Task: estimate the r2SCAN+rVV10 result for full-Heusler Li$_2$TlBi.
Answer: formation enthalpy -0.41 eV/atom

Q: What does hybrid DFT (HSE06) give for Ge on Si's site next to Hf on Si's site in β-Si3N4 (P63/m)?
A: The μ$_{spin}$(q = 0) is 0 μ_B and the μ$_{spin}$(q = -2) is 0 μ_B.

Task: estimate the DFT (r2SCAN) result for orthorhombic Ni$_6$AlB$_2$ (Immm, no. 71).
Answer: R(450 nm) 54 %, R(550 nm) 61 %, R(633 nm) 60 % and R(650 nm) 60 %

Task: estimate the r2SCAN, Reuss's bound at 300 K result for trigonal Sr$_2$RhC$_2$ (P-3m1, no. 164).
Answer: r2SCAN Reuss-averaged bulk modulus at 300 K 57.6 GPa

Q: What does DFT (r2SCAN) give for hexagonal Hf$_6$IrTe$_2$ (P-62m, no. 189)?
A: The shear modulus of elasticity is 64.1 GPa, the E is 166 GPa, the Poisson's ratio σ is 0.30, the theoretical density is 13.3 g/cc, the B is 136 GPa and the universal anisotropy index A^U is 0.15.

Task: estimate the r2SCAN+rVV10 result for melt-quenched amorphous In$_{30.8}$Zr$_{4.6}$Hf$_{3.1}$O$_{61.5}$ (remark: a learned potential made the glass).
Answer: mean Born effective charge (BEC) on hafnium atoms 4.92 e, mean Born effective charge (BEC) on indium atoms 3.31 e, mean Born effective charge (BEC) on oxygen atoms -2.27 e and mean Born effective charge (BEC) on zirconium atoms 4.96 e

Task: estimate the DFT (r2SCAN) result for D019 WIr$_3$ (P6$_3$/mmc, no. 194).
Answer: root-mean-square displacement of W along one axis at 0 K 0.025 Å and root-mean-square displacement of Ir along one axis at 0 K 0.025 Å

Q: What does hybrid DFT (HSE06) give for monoclinic K$_2$GeSeS$_2$ (C2/m, no. 12)?
A: The theoretical direct gap E$_g$^dir is 3.05 eV and the theoretical band gap including spin-orbit coupling is 2.80 eV.

Task: estimate the DFT (r2SCAN) result for Ba3YIn2O4 (P-421m).
Answer: magnetization M 0.00 μB per atom

Task: estimate the r2SCAN+rVV10 with HSE06 band edges result for AlSb(111)B [F-43m] contacted by Ti$_2$AlN(0001) [P6$_3$/mmc], fit 2 (remark: this method failed a lab check: a barrier's change between two metals on one substrate).
Answer: electron Schottky barrier 1.19 eV and hole Schottky barrier 0.363 eV

Q: What does r2SCAN+rVV10 with HSE06 band edges give for F substituting for S (FS) in tetragonal K$_5$AgO$_2$S (P4/mmm, no. 123) (at the chemical potential limit most favorable to the defect) (remark: further charges may be stable)?
A: The ΔH$_f$ (E$_F$ = E$_{VBM}$ + E$_g$/2) is 0.82 eV.

Q: What does hybrid DFT (HSE06) give for a Se vacancy defect (VSe) in orthorhombic RbAgSe$_4$ (P2$_1$2$_1$2$_1$, no. 19) (4a site at (0.13, 0.68, 0.62)) (remark: further charges may be stable)?
A: The trap level E$_t$ − E$_v$ (0/2−) is 1.78 eV and the trap depth E$_c$ − E$_t$ (0/2−) is 0.16 eV.

Q: What does r2SCAN+rVV10 give for triclinic MoSeS$_3$Cl (P-1, no. 2)?
A: The E_above_hull is 53 meV/atom, the crystal binding energy relative to isolated atoms is 3.78 eV/atom and the theoretical density is 3.80 g/cc.

When Sr2Nb2O7 (Cmc21) is measured, the static permittivity is 48 (at 10 kHz).
Task: estimate the DFT (r2SCAN) result for Sr2Nb2O7 (Cmc21).
Answer: static relative permittivity 48.9

Task: estimate the DFT (r2SCAN) result for Mg3Ir4Al7 (C2/m).
Answer: average Mg Bader charge 1.58 e, average Ir Bader charge -4.25 e and average Al Bader charge 1.75 e

Q: What does DFT (r2SCAN) give for monoclinic Sr$_3$Be$_4$Si$_4$B$_4$O$_{21}$ (P2$_1$, no. 4)?
A: The magnetization M is 0.00 μB per atom.